DFT results

r2SCAN+rVV10 predicts that Cs3Bi2Br6Cl3 (P-3m1, trigonal) has a hydrostatic pressure coefficient of the energy gap of -113 meV/GPa, a calculated change in band gap per unit volumetric strain of 1.97 eV, a calculated direct band gap deformation potential ∂Eg,dir/∂ln V of 1.72 eV and a bulk modulus (K) of 17.5 GPa.
r2SCAN meta-GGA gives CaV2O6·4H2O (P-1) a hydrostatic pressure coefficient of the energy gap of 29.2 meV/GPa, a calculated change in band gap per unit volumetric strain of -1.23 eV, a calculated direct band gap deformation potential ∂Eg,dir/∂ln V of -2.14 eV and a bulk modulus (K) of 42.1 GPa.
r2SCAN meta-GGA gives strontium calcium tungsten nitride (Sr2CaWN4) (Pmn2_1, orthorhombic) a hydrostatic pressure coefficient of the energy gap of 41.1 meV/GPa, a calculated change in band gap per unit volumetric strain of -3.11 eV, a calculated direct band gap deformation potential ∂Eg,dir/∂ln V of 0.14 eV and a bulk modulus (K) of 75.7 GPa.
r2SCAN+rVV10 predicts that Ba3Bi2Se6 (C2/m) has a hydrostatic pressure coefficient of the energy gap of 7.2 meV/GPa, a calculated change in band gap per unit volumetric strain of -0.30 eV, a calculated direct band gap deformation potential ∂Eg,dir/∂ln V of 0.39 eV and a bulk modulus (K) of 42.1 GPa.
r2SCAN+rVV10 gives ZnInAlTe3Se (P1, triclinic) a hydrostatic pressure coefficient of the energy gap of -62.3 meV/GPa, a calculated change in band gap per unit volumetric strain of 2.23 eV and a bulk modulus (K) of 35.8 GPa.
r2SCAN+rVV10 gives Y2GeTe4 (C2/m, monoclinic) a hydrostatic pressure coefficient of the energy gap of -60.0 meV/GPa, a calculated change in band gap per unit volumetric strain of 2.28 eV, a calculated direct band gap deformation potential ∂Eg,dir/∂ln V of 2.60 eV and a bulk modulus (K) of 38.0 GPa.
r2SCAN+U gives thallium chromium oxide (TlCrO3) (Pnma, orthorhombic) a hydrostatic pressure coefficient of the energy gap of 3.4 meV/GPa, a calculated change in band gap per unit volumetric strain of -0.67 eV, a calculated direct band gap deformation potential ∂Eg,dir/∂ln V of 0.85 eV, a logarithmic volume derivative of the magnetic moment of 0.24 and a bulk modulus (K) of 196 GPa.
r2SCAN meta-GGA predicts that niobium ruthenium arsenide (NbRuAs) (F-43m, cubic) has a hydrostatic pressure coefficient of the energy gap of -6.5 meV/GPa, a calculated change in band gap per unit volumetric strain of 1.29 eV and a bulk modulus (K) of 198 GPa.
r2SCAN meta-GGA gives Ba2ErSbO6 (Fm-3m) (remark: 4f levels left out) a hydrostatic pressure coefficient of the energy gap of 79.7 meV/GPa, a calculated change in band gap per unit volumetric strain of -11.9 eV, a calculated direct band gap deformation potential ∂Eg,dir/∂ln V of -11.9 eV and a bulk modulus (K) of 149 GPa.
r2SCAN+rVV10 gives C14H10Cl4Fe2N8 (P2_1/c, monoclinic) a hydrostatic pressure coefficient of the energy gap of -10.3 meV/GPa, a calculated change in band gap per unit volumetric strain of 0.21 eV, a calculated direct band gap deformation potential ∂Eg,dir/∂ln V of 0.16 eV, a logarithmic volume derivative of the magnetic moment of -0.01 and a bulk modulus (K) of 20.2 GPa.
r2SCAN+rVV10 gives barium strontium manganese sulfide (BaSrMnS3) (Pnma, orthorhombic) a hydrostatic pressure coefficient of the energy gap of -50.3 meV/GPa, a calculated change in band gap per unit volumetric strain of 2.58 eV, a calculated direct band gap deformation potential ∂Eg,dir/∂ln V of 2.58 eV, a logarithmic volume derivative of the magnetic moment of 0.12 and a bulk modulus (K) of 51.3 GPa.
r2SCAN meta-GGA gives Rb2Al2Sb2O7 (P-3m1, trigonal) a hydrostatic pressure coefficient of the energy gap of -40.2 meV/GPa, a calculated change in band gap per unit volumetric strain of 1.76 eV, a calculated direct band gap deformation potential ∂Eg,dir/∂ln V of 0.94 eV and a bulk modulus (K) of 43.8 GPa.
r2SCAN+U gives LaMn3Cr4O12 (Im-3) a hydrostatic pressure coefficient of the energy gap of 6.7 meV/GPa, a calculated change in band gap per unit volumetric strain of -1.46 eV, a calculated direct band gap deformation potential ∂Eg,dir/∂ln V of -1.46 eV, a logarithmic volume derivative of the magnetic moment of 0.28 and a bulk modulus (K) of 218 GPa.
r2SCAN meta-GGA gives ErAl3C3 (P63/mmc) (remark: 4f levels left out) a hydrostatic pressure coefficient of the energy gap of -10.3 meV/GPa, a calculated change in band gap per unit volumetric strain of 1.76 eV, a calculated direct band gap deformation potential ∂Eg,dir/∂ln V of 1.83 eV and a bulk modulus (K) of 171 GPa.
r2SCAN meta-GGA gives SrTcO3 (Imma) a hydrostatic pressure coefficient of the energy gap of 5.9 meV/GPa, a calculated change in band gap per unit volumetric strain of -1.10 eV, a calculated direct band gap deformation potential ∂Eg,dir/∂ln V of -0.74 eV, a logarithmic volume derivative of the magnetic moment of 0.51 and a bulk modulus (K) of 188 GPa.
r2SCAN+U predicts that magnesium scandium molybdenum oxide (MgSc2MoO6) (P1, triclinic) has a hydrostatic pressure coefficient of the energy gap of -3.8 meV/GPa, a calculated change in band gap per unit volumetric strain of 0.65 eV, a calculated direct band gap deformation potential ∂Eg,dir/∂ln V of 0.70 eV, a logarithmic volume derivative of the magnetic moment of 0.16 and a bulk modulus (K) of 173 GPa.
r2SCAN meta-GGA gives SrCuSbOSe2 (P2_1/m, monoclinic) a hydrostatic pressure coefficient of the energy gap of 50.0 meV/GPa, a calculated change in band gap per unit volumetric strain of -2.55 eV, a calculated direct band gap deformation potential ∂Eg,dir/∂ln V of -2.68 eV and a bulk modulus (K) of 50.9 GPa.
r2SCAN meta-GGA predicts that yttrium scandium indium oxide (YScIn2O6) (R3, rhombohedral) has a hydrostatic pressure coefficient of the energy gap of 38.7 meV/GPa, a calculated change in band gap per unit volumetric strain of -6.45 eV, a calculated direct band gap deformation potential ∂Eg,dir/∂ln V of -6.58 eV and a bulk modulus (K) of 167 GPa.
r2SCAN meta-GGA predicts that calcium copper oxide (Ca3Cu2O5) (Immm, orthorhombic) has a hydrostatic pressure coefficient of the energy gap of -0.5 meV/GPa, a calculated change in band gap per unit volumetric strain of 0.07 eV, a calculated direct band gap deformation potential ∂Eg,dir/∂ln V of -0.13 eV, a logarithmic volume derivative of the magnetic moment of 0.22 and a bulk modulus (K) of 123 GPa.
r2SCAN+rVV10 gives ordered InSe0.5S0.5 (P3m1, trigonal) a hydrostatic pressure coefficient of the energy gap of -56.5 meV/GPa, a calculated change in band gap per unit volumetric strain of 0.84 eV, a calculated direct band gap deformation potential ∂Eg,dir/∂ln V of 1.15 eV and a bulk modulus (K) of 14.9 GPa.
r2SCAN meta-GGA predicts that potassium osmium fluoride (KOsF6) (R-3, rhombohedral) has a hydrostatic pressure coefficient of the energy gap of -12.9 meV/GPa, a calculated change in band gap per unit volumetric strain of 0.26 eV, a calculated direct band gap deformation potential ∂Eg,dir/∂ln V of 0.27 eV, a logarithmic volume derivative of the magnetic moment of 0.01 and a bulk modulus (K) of 20.4 GPa.
r2SCAN meta-GGA gives elpasolite-type Cs2KAgF6 a hydrostatic pressure coefficient of the energy gap of 9.7 meV/GPa, a calculated change in band gap per unit volumetric strain of -0.36 eV, a calculated direct band gap deformation potential ∂Eg,dir/∂ln V of -0.36 eV, a logarithmic volume derivative of the magnetic moment of 0.05 and a bulk modulus (K) of 37.1 GPa.
r2SCAN meta-GGA gives barium iridium oxide (BaIrO5) (P-1, triclinic) a hydrostatic pressure coefficient of the energy gap of -12.3 meV/GPa, a calculated change in band gap per unit volumetric strain of 0.76 eV, a calculated direct band gap deformation potential ∂Eg,dir/∂ln V of 0.40 eV, a logarithmic volume derivative of the magnetic moment of 1.60 and a bulk modulus (K) of 61.8 GPa.
r2SCAN meta-GGA predicts that ferroelectric RDP (RbH2PO4) has a hydrostatic pressure coefficient of the energy gap of 164 meV/GPa, a calculated change in band gap per unit volumetric strain of -4.46 eV, a calculated direct band gap deformation potential ∂Eg,dir/∂ln V of -4.46 eV and a bulk modulus (K) of 27.1 GPa.
r2SCAN meta-GGA gives barium magnesium copper phosphide (Ba2Mg2CuP3) (P6_3/mmc, hexagonal) a hydrostatic pressure coefficient of the energy gap of -21.5 meV/GPa, a calculated change in band gap per unit volumetric strain of 1.24 eV, a calculated direct band gap deformation potential ∂Eg,dir/∂ln V of 0.01 eV and a bulk modulus (K) of 57.6 GPa.
r2SCAN meta-GGA gives copper niobium oxide (Cu2Nb8O21) (C2/m, monoclinic) a hydrostatic pressure coefficient of the energy gap of 6.8 meV/GPa, a calculated change in band gap per unit volumetric strain of -1.54 eV, a calculated direct band gap deformation potential ∂Eg,dir/∂ln V of -1.40 eV and a bulk modulus (K) of 225 GPa.
r2SCAN+U gives elpasolite Rb2NaCrF6 a hydrostatic pressure coefficient of the energy gap of 21.3 meV/GPa, a calculated change in band gap per unit volumetric strain of -1.04 eV, a calculated direct band gap deformation potential ∂Eg,dir/∂ln V of -1.04 eV, a logarithmic volume derivative of the magnetic moment of 0.03 and a bulk modulus (K) of 48.8 GPa.
r2SCAN+rVV10 predicts that C9H7ClN2S2 (P2_1, monoclinic) has a hydrostatic pressure coefficient of the energy gap of -92.2 meV/GPa, a calculated change in band gap per unit volumetric strain of 0.97 eV, a calculated direct band gap deformation potential ∂Eg,dir/∂ln V of 0.99 eV and a bulk modulus (K) of 10.5 GPa.
r2SCAN+rVV10 gives C5H3CuIN3S (P2_1/c, monoclinic) a hydrostatic pressure coefficient of the energy gap of -32.0 meV/GPa, a calculated change in band gap per unit volumetric strain of 0.34 eV, a calculated direct band gap deformation potential ∂Eg,dir/∂ln V of 0.15 eV and a bulk modulus (K) of 10.5 GPa.
r2SCAN+U predicts that BaCaNiF6 (P-31c) has a hydrostatic pressure coefficient of the energy gap of 10.7 meV/GPa, a calculated change in band gap per unit volumetric strain of -0.63 eV, a calculated direct band gap deformation potential ∂Eg,dir/∂ln V of -0.68 eV, a logarithmic volume derivative of the magnetic moment of -0.01 and a bulk modulus (K) of 59.3 GPa.
r2SCAN+rVV10 predicts that silver tin telluride (Ag2SnTe2) (C2/c, monoclinic) has a hydrostatic pressure coefficient of the energy gap of -115 meV/GPa, a calculated change in band gap per unit volumetric strain of 2.89 eV, a calculated direct band gap deformation potential ∂Eg,dir/∂ln V of 2.76 eV and a bulk modulus (K) of 25.1 GPa.
r2SCAN+rVV10 gives Ba2AuO2Br (R-3m, rhombohedral) a hydrostatic pressure coefficient of the energy gap of -20.8 meV/GPa, a calculated change in band gap per unit volumetric strain of 0.98 eV, a calculated direct band gap deformation potential ∂Eg,dir/∂ln V of 0.98 eV and a bulk modulus (K) of 47.4 GPa.